First-principles data

Calculations on trigonal Br6CaLaNa (space group P3, No. 143) with WC yield a calculated band-gap energy of 3.11 eV.
With DFT-r2SCAN, we obtain for tetragonal Hf2Zr (space group I4/mmm, No. 139) a density of states at the Fermi level with spin-orbit coupling of 1.37 per eV per atom and an atomisation energy per atom including spin-orbit effects of 5.80 eV/atom.
With DFT (LDA), we obtain for tetragonal CO2 (space group P42/mnm, No. 136) a lowest ω_opt(Γ) (< 0 if imaginary) of 112.8 cm^-1.
Calculations on tetragonal AlMnRuTa (space group P4mm, No. 99) with DFT-r2SCAN yield a magnitude of the Mn quadrupole coupling constant of 17.5 MHz, a Mn NQR frequency ν_NQR (highest line) of 4.71 MHz, a V_zz at the Ru nucleus of -6.18 ×10²¹ V/m², a Ru quadrupolar asymmetry parameter η_Q of 0.05, a magnitude of the Ru quadrupole coupling constant of 68.7 MHz and a Ru NQR frequency ν_NQR (highest line) of 20.6 MHz.
With r²SCAN+rVV10, we obtain for orthorhombic BaBr5Rb2Tl (space group Cmc21, No. 36) a centre of gravity of the occupied Ba 5p states with respect to the top of the valence band of -12.26 eV, a number of 4p electrons per bromine atom in filled states of 5.7 and a centre of gravity of the occupied Br 4p states with respect to the top of the valence band of -2.01 eV.
With DFT-r2SCAN, we obtain for orthorhombic Si2Y3 (space group Immm, No. 71) a stiffness matrix element C44 of 26.3 GPa, a stiffness matrix element C55 of 63.4 GPa and a stiffness matrix element C66 of 73.9 GPa.
Calculations on amorphous Al57Si19Lu15Ba9 oxide with r²SCAN+rVV10 (remark: a learned potential made the glass) yield a ρ of 4.200 g/cm3, an E-modulus of 102.754 GPa, an average number of nearest neighbors per cation of 4.897, a mean nearest-neighbour bond distance of 2.018 Å and an energy of formation from the elements of -3.271 eV/atom.
With r²SCAN+D3(BJ), we obtain for orthorhombic MoS8Ta2V (space group Pmm2, No. 25) (remark: without LO-TO splitting) an ω_max(Γ) of 415 cm^-1.
With DFT-HSE06, we obtain for a vanadium dopant on an aluminum site in Al20La20O60 glass (mean over sites) (remark: this method failed its lab check; a learned potential made the glass) a U_eff (q = +1) of 1.14 eV and a U_eff (q = 0) of 1.55 eV.
Calculations on monoclinic C16H12CdCl2N4O2 (space group C2/c, No. 15) with r²SCAN+rVV10 yield a hydrostatic pressure coefficient of the energy gap of -87.0 meV/GPa, a calculated slope of E_g versus the natural logarithm of volume of 1.18 eV, a calculated direct-gap volume deformation potential a_V of 1.55 eV and a bulk modulus B of 13.5 GPa.
Calculations on a (11-20)-oriented surface of rhombohedral AlCrF6 (space group R-3, No. 148) (5.0 Å film) with DFT (LDA) yield a conduction band minimum below the vacuum level of 7.18 eV.
With DFT-r2SCAN, we obtain for a (010)-oriented surface of orthorhombic BeO4Zn3 (space group Pmn21, No. 31) (O termination above Zn) a surface energy per unit area of 1.15 J/m^2.